Q: What does r²SCAN give for Ho2FeGa8 in P4/mmm (remark: 4f moments left out)?
A: The volume scaling exponent of the magnetic moment is 1.70 and the bulk modulus −V(∂P/∂V) is 81.1 GPa.

Q: What does r²SCAN give for Rh2ZrAl in #123?
A: The (ρλ)_max (worst transport axis) is 12.4 ×10⁻¹⁶ Ω m².

Task: estimate the r²SCAN+D3(BJ) result for SiI3 in R-3.
Answer: compression modulus 8 GPa

Task: estimate the r²SCAN result for Y6Mg2ON in #225.
Answer: per-atom electron population of the occupied Y(4d) states 2.1, centroid of the occupied Y 4d PDOS (EF = 0) -1.38 eV, per-atom electron population of the occupied O(2p) states 4.9, centroid of the occupied O 2p PDOS (EF = 0) -5.96 eV, per-atom electron population of the occupied N(2p) states 4.1 and centroid of the occupied N 2p PDOS (EF = 0) -3.88 eV

Task: estimate the r²SCAN result for GaSbO4 in Cmmm.
Answer: hole effective mass along the a axis 1.1 mₑ, hole effective mass along the b axis 1.7 mₑ and hole effective mass along c 1.9 mₑ

Task: estimate the r²SCAN with spin–orbit coupling result for hole transport in Cu2HgSnTe2S2 in #5 (remark: The undoped crystal's own electrons and holes change the coefficient by 10 μV/K or more up to 10¹⁹ per cm³ at 300 K, up to 10²⁰ at 600 K and up to 10²⁰ at 900 K, and the second set's often at heavier doping and lower temperature too. Those values, of which some even have their sign reversed, hang on the gap, and on giving electrons and holes the same relaxation time. r2SCAN usually makes a gap too narrow. HSE06 gives these bands a gap of 0.51 eV).
Answer: Seebeck coefficient S at T = 600 K and doping concentration 1e+18 cm⁻³ -92 μV K⁻¹, Seebeck coefficient S at T = 600 K and doping concentration 1e+19 cm⁻³ -1 μV K⁻¹, Seebeck coefficient S at T = 600 K and doping concentration 1e+20 cm⁻³ 214 μV K⁻¹ and Seebeck coefficient S at T = 600 K and doping concentration 1e+21 cm⁻³ 111 μV K⁻¹

Task: estimate the r²SCAN result for UPuN2 in #166.
Answer: nitrogen electric field gradient (Vzz) -0.11 ×10²¹ V/m², (Vxx − Vyy)/Vzz at the N site 0.00, magnitude of the N quadrupole coupling constant 0.054 MHz and N NQR frequency ν_NQR (highest line) 0.040 MHz

Q: What does r²SCAN give for CaY2SnC in #123?
A: The ωp is 1.58 eV, the √⟨v_F²⟩ is 5.23 ×10⁵ m/s, the ρ·λ is 104 ×10⁻¹⁶ Ω m², the smallest principal plasma frequency is 1.50 eV, the highest plasma frequency ωp in any direction is 1.72 eV and the product of resistivity and electron mean free path along the most favourable axis is 91.8 ×10⁻¹⁶ Ω m².

Task: estimate the r²SCAN+rVV10 result for CdNbNi2 in #123 (at the lattice parameters of CdNbPt2).
Answer: N(E) within ~0.2 eV of EF 0.755 states/eV per atom

Task: estimate the HSE result for C6H6Cl2KNO3S in #14.
Answer: computed Eg (monolayer) 4.65 eV

Q: What does r²SCAN give for Sn-119 Mossbauer data on Ca2HfSnN4 in #10?
A: The isomer shift (IS) at the Sn site relative to CaSnO3 or SnO2 is 0.66 mm/s, the Sn quadrupole splitting is -0.50 mm/s, the tin electric field gradient (Vzz) is 5.93 ×10²¹ V/m² and the (Vxx − Vyy)/Vzz at the Sn site is 0.35.

Task: estimate the r²SCAN result for Na2LiAlP2 in #64 (temperature: 300 K).
Answer: median heat-carrier MFP 22 nm, thermal-conductivity-weighted median phonon group velocity 3.4 km/s and τ_median of heat-conducting phonons 6.1 ps

Q: What does r²SCAN give for MgMnCu4Ga2 in #123?
A: The per-atom electron population of the occupied Mn(3d) states is 5.6, the centroid of the occupied Mn 3d PDOS (EF = 0) is -3.23 eV, the per-atom electron population of the occupied Cu(3d) states is 9.7, the centroid of the occupied Cu 3d PDOS (EF = 0) is -3.63 eV, the per-atom electron population of the occupied Ga(4s) states is 1.4 and the centroid of the occupied Ga 4s PDOS (EF = 0) is -7.26 eV.

Q: What does SOGGA give for the (110) facet of InSnI3 in #12 (12.9 Å slab)?
A: The CBM depth below vacuum is 3.68 eV.

Q: What does HSE give for Li2SiWO6 in #146?
A: The compression modulus is 106 GPa.

Task: estimate the GGA-PBEsol result for Zr6PtSb2 in #189 (+3.6% (11-20) biaxial strain).
Answer: minimum optical phonon frequency ω_min at the Γ point (imaginary modes negative) 88.39 cm⁻¹

Task: estimate the r²SCAN+rVV10 result for C16H12N6O2 in #14.
Answer: oxygen electric field gradient (Vzz) 16.5 ×10²¹ V/m², (Vxx − Vyy)/Vzz at the O site 0.24, magnitude of the O quadrupole coupling constant 10.2 MHz and O NQR frequency ν_NQR (highest line) 3.04 MHz

Task: estimate the r²SCAN result for Fe4Os in I4/mmm.
Answer: compression modulus 201 GPa

Task: estimate the BLYP result for Nb4AgAlC2 in #187.
Answer: N(E) within ~0.2 eV of EF 0.478 states/eV per atom

Task: estimate the HSE result for Ba3AlN3 in #14.
Answer: average volume per atom 19.6 Å3/atom

Task: estimate the r²SCAN result for Ba5Mg2Zn in Pbam.
Answer: minimum Ba–Zn interatomic distance 3.36 Å and minimum Ba–Mg interatomic distance 3.74 Å

Task: estimate the r²SCAN result for the (010) surface of Y3Cu9Al2 in Immm.
Answer: surface energy per unit area 1.42 J/m2

Task: estimate the GGA-PBEsol result for Zr2Pd in Fmmm.
Answer: N(E) within ~0.4 eV of EF 0.708 states/eV per atom

Task: estimate the r²SCAN result for Hf2Pt9Zn in #123.
Answer: DOS(EF) (with SOC) 0.56 per eV per atom and cohesive energy with SOC 5.88 eV atom⁻¹

Q: What does r²SCAN+U+rVV10 give for PbMnI4 in #12?
A: The band center ε_5p − E_VBM of occupied I states is -1.91 eV.

Task: estimate the r²SCAN result for Mg6Sb2N in #225.
Answer: computed bandgap 0.00 eV

Q: What does a dielectric-dependent hybrid with spin–orbit coupling give for the AgTaO3/SrSnO3 heterojunction on GdScO3(001) (remark: this method failed a lab check: barrier for electrons)?
A: The conduction-band offset (SrSnO3 minus AgTaO3) is 0.0289 eV.

Q: What does r²SCAN give for Fe3Ru in #59?
A: The maximum local spin magnetic moment μ_spin within a sphere is 2.93 Bohr magnetons and the relative energy of the lowest-lying non-altermagnetic spin structure (lowest altermagnet taken as zero) is -203 meV per magnetic atom.

Q: What does GGA-PBEsol give for RaTe2 in #15?
A: The effective mass of electrons is 0.10 mₑ.

Task: estimate the r²SCAN+rVV10 result for amorphous Si0.81Li0.12B0.07O1.785 (remark: a learned potential made the glass; this method failed its lab check; its conductivities tend to be low).
Answer: κAF at 600 K 1.14 W/m·K

Task: estimate the HSE06 with spin–orbit coupling result for suredaite (PbSnS3).
Answer: intrinsic carrier concentration at 900 K 1e+16 cm⁻³

Task: estimate the r²SCAN with HSE06 band edges result for Li substituting for Mg in diopside-type CaMgGe2O6.
Answer: zero-phonon transition energy for electron capture by the q = 0 defect 3.65 eV, structural relaxation energy after a defect of charge 0 captures an electron 1.20 eV, average phonon energy for electron capture in charge state 0 61 meV, lower limit on the Huang–Rhys factor for electron capture by a center of charge 0 19.6, classical electron capture barrier ΔEb (initial charge 0) 1.25 eV and emission peak energy for radiative electron capture in charge state 0 2.45 eV